Simulation summary

Within r2SCAN, Ho5NiPb3 [P63/mcm] (remark: 4f moments left out) is found to have a net magnetic moment of 0.00 μB/atom.

Sr3AlV2O9 [P-3m1] was studied in HSE06, where its sizes of the largest moments within atomic spheres (V) equals 0.72 μB.

Within AMSET without the carriers' screening of phonons (r2SCAN's bands fitted to HSE06's, with spin-orbit coupling), sulvanite Cu3NbSe4 (temperature: 600, bands: hse06, carriers: holes, doping: 19) is found to have a mobility of holes at 600 K by AMSET of 125 cm²/(V s), a mobility of holes at 600 K by AMSET along the second-best axis of 125 cm²/(V s), a share of polar phonons in the pure crystal's scattering of holes at 600 K of 89 %, a rate at which polar phonons scatter holes in the pure crystal at 600 K of 16.0 per ps, a mobility with 10¹⁹ holes per cm³ at 600 K by AMSET of 50 cm²/(V s) and a conductivity with 10¹⁹ holes per cm³ at 600 K by AMSET of 80 S/cm.

La6Ge3S14 [P3] was studied in r2SCAN, where its elastic constant (C15) equals 0.2 GPa.

Ba2FeF6 [Cmce] was studied in r2SCAN+U, where its distance to the next valence band of its spin equals 0.00 eV and its distance to the valence top of the other spin equals 1.05 eV.

Within r2SCAN shifted to the HSE06 gap, RbCuZnS2 [Cmme] is found to have an onset of direct absorption at 1 per μm of 3.64 eV, a computed onset above band gap of 0.27 eV, an onset of direct absorption at 10 per μm of 4.11 eV, a direct absorption at 589 nm of 0.00 per μm and an efficiency of an ideal solar cell 0.5 μm thick by direct absorption of 0.9 %.

a KMgF3(100)/Cu2CdSnS4(001) heterostructure was studied in r2SCAN+rVV10 with HSE06 band edges, where its valence offset (film less substrate) equals -3.96 eV and its conduction offset (film less substrate) equals 4.76 eV.

TiIrGa5 [P4/mmm] was studied in r2SCAN, where its resistivity times mean free path along worst axis equals 21.2 ×10⁻¹⁶ Ω m².

Ba2RhO5 [Pnma] was studied in r2SCAN, where its field gradient Vzz (Rh) equals -9.40 ×10²¹ V/m² and its field gradient's asymmetry (Rh) equals 0.15.

Within r2SCAN+U, Sr2HoMoO6 [P21/c] is found to have an elastic constant (C46) of 8.0 GPa.

Within r2SCAN, CsKAg2Te2 [P-3m1] is found to have an electronic permittivity by r2SCAN of 6.49.

Within r2SCAN + SOC, electrons in Mg2P2Se6 [R-3] is found to have a highest power factor over relaxation time (300 K) of 17 ×10¹⁰ W/(m K² s), a highest power factor over relaxation time (600 K) of 39 ×10¹⁰ W/(m K² s) and a highest power factor over relaxation time (900 K) of 62 ×10¹⁰ W/(m K² s).